Lu1 O4 Sb1 (Cmmm, No. 65) by PET-OMAD-S (machine-learned potential) -> unit cell volume (12 atoms) 156.5 Å³
Bi8 Ga4 Rb4 Sb4 Sn1 Zn6 (I-42m, No. 121) by r²SCAN -> unit cell volume (54 atoms) 1640 Å³
Ba4Mn4MoO3(PO4)(P2O7)3 (P1) by r2SCAN+U -> unit cell volume (Z = 1) 594.9 Å³
C2 La1 Li1 N4 (P21/m, No. 11) by r²SCAN -> unit cell volume 204.5 Å³, number of atoms in the cell 16
FeGe (iron germanide) (Pm-3m, No. 221) by MACE-MPA-0 (machine-learned potential) -> unit cell volume 23.42 Å³, number of atoms in the cell 2
RuSe2 (P63/mmc) by PBE+D3(BJ) -> unit cell volume (Z = 2) 117.7 Å³, volume per atom 19.62 Å³
Ag5 Au3 Cu1 Sn2 (Cm, No. 8) by PET-OMat-S (machine-learned potential) -> unit cell volume (Z = 2) 427.1 Å³
Al1 Lu1 O8 Ta2 (P2/m, No. 10) by PBEsol -> unit cell volume 137.8 Å³, number of formula units Z 1
Y6CuAuAl4 (I4/mmm) by r²SCAN -> unit cell volume 554.8 Å³, number of atoms in the cell 24
Ga2 Nb3 (P4/mbm, No. 127) by PET-OMat-S (machine-learned potential) -> unit cell volume 170.6 Å³, number of formula units Z 2
Na2BrCl (Cmmm) by MS1 -> unit cell volume 532.5 Å³, number of atoms in the cell 16, volume per atom 33.28 Å³
BaCo2Ga9 (P6/mmm) by r²SCAN -> unit cell volume 209.9 Å³, number of formula units Z 1
Au1 Ba1 Ge3 (I4mm, No. 107) by r²SCAN -> unit cell volume 227.2 Å³, number of atoms in the cell 10, volume per atom 22.72 Å³
rock salt ZrSe (Fm-3m, No. 225) by r²SCAN -> unit cell volume (Z = 4) 164.0 Å³, volume per atom 20.50 Å³
Si3 Sn5 (P-43m, No. 215) by PBEsol -> unit cell volume 230.4 Å³, number of formula units Z 1
Hg1 Na3 (Fm-3m, No. 225) by PET-OMat-S (machine-learned potential) -> unit cell volume 472.8 Å³, number of atoms in the cell 16